First-principles data

Y₂IrGe [P2₁/m, #11]; DFT (r2SCAN); Y 4d contribution to N(E_F) in states per eV per Y atom: 0.57; Ir 5d contribution to N(E_F) in states per eV per Ir atom: 0.52; Ge 4s contribution to N(E_F) in states per eV per Ge atom: 0.035; Ge 4p contribution to N(E_F) in states per eV per Ge atom: 0.80
Mo₆Fe₁₁C₅ [C2/m, #12]; DFT (r2SCAN); Mo 4d contribution to N(E_F) in states per eV per Mo atom: 0.75; Fe 3d contribution to N(E_F) in states per eV per Fe atom: 0.59; C 2p contribution to N(E_F) in states per eV per C atom: 0.13
Zr₆CrIn₂ [P6̄2m, #189]; DFT (r2SCAN); Zr 4d contribution to N(E_F) in states per eV per Zr atom: 0.92; Cr 3d contribution to N(E_F) in states per eV per Cr atom: 0.31; In 5s contribution to N(E_F) in states per eV per In atom: 0.020; In 5p contribution to N(E_F) in states per eV per In atom: 0.34
La2AuGe3 [Imm2]; DFT (r2SCAN); La 5d contribution to N(E_F) in states per eV per La atom: 0.89; La 4f contribution to N(E_F) in states per eV per La atom: 0.089; Au 5d contribution to N(E_F) in states per eV per Au atom: 0.086; Ge 4s contribution to N(E_F) in states per eV per Ge atom: 0.053; Ge 4p contribution to N(E_F) in states per eV per Ge atom: 0.23
ordered YNi₂As₁.₅P₀.₅ [P4̄m2, #115]; DFT (r2SCAN); Y 4d contribution to N(E_F) in states per eV per Y atom: 0.28; Ni 3d contribution to N(E_F) in states per eV per Ni atom: 0.40; As 4s contribution to N(E_F) in states per eV per As atom: 0.019; As 4p contribution to N(E_F) in states per eV per As atom: 0.22; P 3p contribution to N(E_F) in states per eV per P atom: 0.15
La₂Mg₃Ag₂ [C2/m, #12]; DFT (r2SCAN); La 5d contribution to N(E_F) in states per eV per La atom: 1.50; La 4f contribution to N(E_F) in states per eV per La atom: 0.13; Ag 4d contribution to N(E_F) in states per eV per Ag atom: 0.046
CaCu₆Sb₄ [P6̄, #174]; DFT (r2SCAN); Ca 3d contribution to N(E_F) in states per eV per Ca atom: 0.29; Cu 3d contribution to N(E_F) in states per eV per Cu atom: 0.13; Sb 5s contribution to N(E_F) in states per eV per Sb atom: 0.063; Sb 5p contribution to N(E_F) in states per eV per Sb atom: 0.54
CrRh2Se4 [C2/m]; DFT (r2SCAN); Cr 3d contribution to N(E_F) in states per eV per Cr atom: 0.45; Rh 4d contribution to N(E_F) in states per eV per Rh atom: 0.26; Se 4p contribution to N(E_F) in states per eV per Se atom: 0.14
Mg₄PtSn [C2/c, #15]; DFT (r2SCAN); Pt 5d contribution to N(E_F) in states per eV per Pt atom: 0.11; Sn 5s contribution to N(E_F) in states per eV per Sn atom: 0.042; Sn 5p contribution to N(E_F) in states per eV per Sn atom: 0.46
Ca2Au17 [R-3m]; DFT (r2SCAN); Ca 3d contribution to N(E_F) in states per eV per Ca atom: 0.17; Au 5d contribution to N(E_F) in states per eV per Au atom: 0.066
Y₂RuAl [P4/mmm, #123]; DFT (r2SCAN); Y 4d contribution to N(E_F) in states per eV per Y atom: 0.45; Ru 4d contribution to N(E_F) in states per eV per Ru atom: 0.34; Al 3p contribution to N(E_F) in states per eV per Al atom: 0.40
La₃GeN [P4/mbm, #127]; r²SCAN+rVV10; La 5d contribution to N(E_F) in states per eV per La atom: 0.79; La 4f contribution to N(E_F) in states per eV per La atom: 0.077; Ge 4s contribution to N(E_F) in states per eV per Ge atom: 0.015; Ge 4p contribution to N(E_F) in states per eV per Ge atom: 0.16; N 2p contribution to N(E_F) in states per eV per N atom: 0.039
Ni2PdZn8 [Cmmm]; DFT (r2SCAN); Ni 3d contribution to N(E_F) in states per eV per Ni atom: 0.64; Pd 4d contribution to N(E_F) in states per eV per Pd atom: 0.12; Zn 3d contribution to N(E_F) in states per eV per Zn atom: 0.008
Y₂NiRhAl₄ [Amm2, #38]; DFT (r2SCAN); Y 4d contribution to N(E_F) in states per eV per Y atom: 0.84; Ni 3d contribution to N(E_F) in states per eV per Ni atom: 0.33; Rh 4d contribution to N(E_F) in states per eV per Rh atom: 0.32; Al 3p contribution to N(E_F) in states per eV per Al atom: 0.41
LaNiN [P4₂/mmc, #131]; DFT (r2SCAN); La 5d contribution to N(E_F) in states per eV per La atom: 0.16; La 4f contribution to N(E_F) in states per eV per La atom: 0.046; Ni 3d contribution to N(E_F) in states per eV per Ni atom: 0.48; N 2p contribution to N(E_F) in states per eV per N atom: 0.24
Zr2TaRu5B2 [P4/mbm]; DFT (r2SCAN); Zr 4d contribution to N(E_F) in states per eV per Zr atom: 0.22; Ta 5d contribution to N(E_F) in states per eV per Ta atom: 0.19; Ru 4d contribution to N(E_F) in states per eV per Ru atom: 0.25; B 2p contribution to N(E_F) in states per eV per B atom: 0.11
CoNi₃Si₄ [Pm, #6]; DFT (r2SCAN); Co 3d contribution to N(E_F) in states per eV per Co atom: 0.46; Ni 3d contribution to N(E_F) in states per eV per Ni atom: 0.24; Si 3p contribution to N(E_F) in states per eV per Si atom: 0.14
MgMnB₄ [Cmmm, #65]; DFT (r2SCAN); Mn 3d contribution to N(E_F) in states per eV per Mn atom: 0.36; B 2p contribution to N(E_F) in states per eV per B atom: 0.032
CsHg2Np3Cl12 [C2/m]; r²SCAN+U; Hg 5d contribution to N(E_F) in states per eV per Hg atom: 0.002; Np 6d contribution to N(E_F) in states per eV per Np atom: 0.002; Np 5f contribution to N(E_F) in states per eV per Np atom: 0.50; Cl 3p contribution to N(E_F) in states per eV per Cl atom: 0.030
WFeRuIr [Pmmm, #47]; DFT (r2SCAN); W 5d contribution to N(E_F) in states per eV per W atom: 0.51; Fe 3d contribution to N(E_F) in states per eV per Fe atom: 0.57; Ru 4d contribution to N(E_F) in states per eV per Ru atom: 0.62; Ir 5d contribution to N(E_F) in states per eV per Ir atom: 0.51
Ta₂PtSe₂S₄ [C2/m, #12]; r²SCAN+rVV10; Pt 5d contribution to N(E_F) in states per eV per Pt atom: 0.11; Ta 5d contribution to N(E_F) in states per eV per Ta atom: 0.28; Se 4p contribution to N(E_F) in states per eV per Se atom: 0.092; S 3p contribution to N(E_F) in states per eV per S atom: 0.043
ZrRu₂IrB [P4/mmm, #123]; DFT (r2SCAN); Zr 4d contribution to N(E_F) in states per eV per Zr atom: 0.039; Ru 4d contribution to N(E_F) in states per eV per Ru atom: 0.48; Ir 5d contribution to N(E_F) in states per eV per Ir atom: 0.27; B 2p contribution to N(E_F) in states per eV per B atom: 0.010
Y₆Ir₂In [Immm, #71]; DFT (r2SCAN); Y 4d contribution to N(E_F) in states per eV per Y atom: 0.76; Ir 5d contribution to N(E_F) in states per eV per Ir atom: 0.17; In 5s contribution to N(E_F) in states per eV per In atom: 0.024; In 5p contribution to N(E_F) in states per eV per In atom: 0.29
Ta₁₄NbAl [Cmmm, #65]; DFT (r2SCAN); Ta 5d contribution to N(E_F) in states per eV per Ta atom: 0.99; Nb 4d contribution to N(E_F) in states per eV per Nb atom: 0.83; Al 3p contribution to N(E_F) in states per eV per Al atom: 0.32